At the DFT (PBEsol) level, In$_5$P$_4$As [Imm2] shows a volume of the unit cell of 518.9 Å³, a number of formula units Z of 2 and a volume per atom of 25.94 Å³.
At the r²SCAN0 level, elpasolite cesium sodium iron chloride shows a volume of the unit cell of 1108 Å³, a number of atoms in the cell of 40 and a volume per atom of 27.70 Å³.
According to PET-OMat-S+D3(BJ) (machine-learned potential), BeBaS$_2$ [P3m1] has a unit cell volume of 99.53 Å³ and a number of formula units Z of 1.
At the DFT (r2SCAN) level, AgGdO$_3$ [Pbcm] shows a cell volume of 272.0 Å³ and a number of formula units Z of 4.